Computed values

ordered Hf0.5Zr0.5O2 [P2_1], S at the O position, site 2a at 0.43 0.14 0.37 by HSE06 (remark: further charges may be stable) => emission FWHM at room temperature for hole capture in charge state -1 0.56 eV
La8Ru2Rh3 [C2/m] by r2SCAN => EFG Vzz (Ru) -4.93 ×10²¹ V/m², EFG asymmetry (Ru) 0.14, unsigned quadrupole coupling constant (QCC) of Ru 54.8 MHz, highest Ru NQR frequency 16.4 MHz
GdPdZn2Al [Imm2] by r2SCAN => lowest optical phonon frequency at Γ (imaginary shown as negative) 83.91 cm-1
mercuric peroxide (HgO2) [C2/m] by r²SCAN+rVV10 => energy above the hull (EAH) 320 meV atom⁻¹, cohesive energy (E_coh) 2.15 eV per atom, crystal density 9.05 g/cc, SOC-corrected formation energy 0.003 eV per atom
BeAlH5 [P21] by r2SCAN => EFG Vzz (Be) -0.091 ×10²¹ V/m², EFG asymmetry (Be) 0.31, unsigned quadrupole coupling constant (QCC) of Be 0.116 MHz, highest Be NQR frequency 0.059 MHz, EFG Vzz (Al) 0.32 ×10²¹ V/m², EFG asymmetry (Al) 0.32
a-Ga–O (40 at.% Ga and 60 at.% O), Nb at the Ga position, mean over sites by HSE06 (remark: this method failed its lab check; a learned potential made the glass; only 2 of 6 sites gave a value) => U_eff (q = 0) 0.79 eV
VNi9Al2 [P4/mmm] by r2SCAN (remark: the magnetic order is undecided) => total magnetic moment per atom 0.07 Bohr magnetons per atom
CoPd2Te6 [P-31m] by r²SCAN+rVV10 (remark: metallic, and in good metals electrons carry most of the heat) => B/G 2.08, longitudinal wave velocity 3.56 km/s, transverse acoustic velocity 1.93 km/s, mean sound speed 2.15 km/s, Debye temperature θD 223 K, lower limit of lattice thermal conductivity 0.50 W/mK
ordered CdSe0.6Te0.4 [R3m] by r²SCAN+SOC => formation energy -0.66 eV per atom
Pd6Cu5In [Cmmm] by r2SCAN => atomic volume 13.9 Å3/atom
SrCd5O6 [C2/m] by EV93 (remark: doubtful) => hole effective mass (harmonic mean over directions) 1.008 m_0
LaRhPdSn2 [P4/nmm] by r2SCAN => hyperbolic window width 0.00 eV, mean imaginary part of the interband dielectric function from 800 to 2500 nm 30